DFT results

At the r2SCAN+rVV10 level, cubic Co2FeAl(110) covered by W(110) (Im-3m) shows a work of separation of 5.37 J/m², a shortest distance across of 2.49 Å and a contact potential of -0.0694 eV.
According to r²SCAN, Rb4IrF10 (space group #87) has a net magnetic moment of 0.1 μB/atom.
At the r2SCAN with HSE06 band edges level, the ZnTe(001)/NbH2 interface (remark: this method failed its lab check) shows an electron barrier of 0.99 eV and a hole barrier of 0.97 eV.
According to r2SCAN with HSE06 band edges, S substituting for Se in BaB2Se6 (space group #64) (site 8f at 0 0.1 0.36, in the growth that favours it most) (remark: further charges may be stable) has a formation energy with Fermi level in mid gap of 0.11 eV.
According to r2SCAN+rVV10, La6CP2 (space group #14) has a mean Bader charge (La) of 0.94 e, a mean Bader charge (C) of -1.93 e and a mean Bader charge (P) of -1.85 e.
At the r²SCAN level, La2Ir4SnSi3 (space group #115) shows a bulk modulus of 169 GPa.
At the r²SCAN level, Li4HF3 (space group Pm-3m) shows a hole mass (harmonic mean over directions) of 2.107 m_e.
At the r2SCAN+rVV10 shifted to the HSE06 gap level, NaBaSbS3 (space group P21/c) shows a calculated onset above band gap of 0.02 eV, an onset of direct absorption at 10 per μm of 3.29 eV, a direct absorption at 589 nm of 0.00 per μm and an efficiency of an ideal solar cell 0.5 μm thick by direct absorption of 7.6 %.
According to r2SCAN+rVV10, C6H18SSi2 (space group C2/c) has an elastic constant (C11) of 16.1 GPa, an elastic constant (C12) of 5.1 GPa, an elastic constant (C13) of 6.0 GPa, an elastic constant (C22) of 15.6 GPa, an elastic constant (C23) of 1.5 GPa and an elastic constant (C33) of 11.2 GPa.
According to r²SCAN, Mg5PdPt4 (space group #123) has a unscreened plasma energy of free electrons of 7.01 eV, a least unscreened plasma energy over polarisations of 6.58 eV, a lowest plasmon of 15.68 eV, a plasmonic quality −ε1/ε2 at 633 nm of 0.70, a sunlight absorbed by an opaque piece of 30 % and a daylight through a 10 nm film of 29 %.
According to SevenNet-l3i5+D3(BJ) (machine-learned potential), Ga4SnSb2Se (space group #121) has an elastic constant C44 of 13.65 GPa, a Poisson's ratio (Hill average) of 0.395, a longitudinal speed of sound in a polycrystal of 3.725 km/s, a transverse speed of sound in a polycrystal of 1.554 km/s and an elastic Debye temperature of 173.3 K.
According to r²SCAN, MgCd3Se4 (space group #215) (on the lattice of MgCd3S4) has a mean distance to the nearest neighbour of 2.488 Å and a mean distance from the Se site to its 4 nearest neighbours of 2.522 Å.
According to r²SCAN, Y5Cu2Zn (space group #140) has a states at the Fermi level per eV per atom of its element (Y 4d) of 1.41, a states at the Fermi level per eV per atom of its element (Cu 3d) of 0.098 and a states at the Fermi level per eV per atom of its element (Zn 3d) of 0.017.
At the r²SCAN level, La2PdZn2 (space group C2/m) shows an elastic constant (C46) of 5.1 GPa.
At the PBE+D3 level, CrAs (space group #62) shows a spin moment of Cr of 1.90 μB and a spin moment of As of 0.01 μB. As measured, it has an ordered moment of 1.67 μB (MnP type, for Cr, double helix).
At the GFN1-xTB (tight binding) level, GeSi3 (space group #187) shows a volume of 23 Å³/atom.